Computed values

* hexagonal neodymium hydroxide: r2SCAN meta-GGA (remark: 4f moments left out) magnetic moment 0.00 μB per formula unit
* FeRuCo6Ni6 (Amm2): GGA-PBEsol (remark: another spin order may be lower) magnetic moment 14.69 μB per formula unit
* SrSc2F8 (C2/m): HSE06 hybrid DFT magnetic moment 0.00 μB per formula unit
* Tl3VI6 (R3): r²SCAN+U+rVV10 (remark: the magnetic order is undecided) magnetic moment 2.0 μB per formula unit
* CoMoNb2 (Fm-3m, #225): r2SCAN meta-GGA (remark: another spin order may be lower) magnetic moment 1.17 μB per formula unit
* CoRu3NbTi3 (Amm2, #38): GGA-PBEsol (remark: another spin order may be lower) magnetic moment 1.37 μB per formula unit
* Al3Hf7B20 (P6/mmm, #191): r2SCAN meta-GGA magnetic moment 0.00 μB per formula unit
* Ni3Co (P63/mmc, #194): r2SCAN meta-GGA magnetic moment 4.08 μB per formula unit